DFT results

r2SCAN+D4 gives Pt3S2Cl2 (Immm) a unit cell volume (Z = 2) of 285.0 Å³ and a volume per atom of 20.36 Å³.

PBE gives CaNi4Al2 intermetallic (P42/mnm) a unit cell volume (14 atoms) of 202.6 Å³.

LDA predicts that zinc-blende CdTe (F-43m) has a unit cell volume (Z = 4) of 263.4 Å³.

r2SCAN gives BaSr2Ge3O9 (P-1) a unit cell volume (Z = 2) of 464.7 Å³.

r2SCAN predicts that Ta2Cr3B4 (tantalum chromium boride) (C2/m) has a unit cell volume (18 atoms) of 182.9 Å³.

GFN1-xTB (tight binding) predicts that Ga3AlN4 (Pm) has a unit cell volume (8 atoms) of 102.4 Å³.

PBE predicts that rock salt RbH (Fm-3m) has a unit cell volume of 220.8 Å³, a number of atoms in the cell of 8 and a volume per atom of 27.60 Å³.

PBEsol gives Pt10InGa intermetallic (C2/m) a unit cell volume of 366.0 Å³ and a number of formula units Z of 2.